{"compound": "disilver dimolybdate", "space_group": "No. 2", "method": "r2SCAN+rVV10", "cell volume [Å³]": 283.6, "number of formula units Z": 2}
{"compound": "Cs6RhPd23Te12", "space_group": "No. 8", "method": "r2SCAN meta-GGA", "unit cell volume (84 atoms) [Å³]": 2128}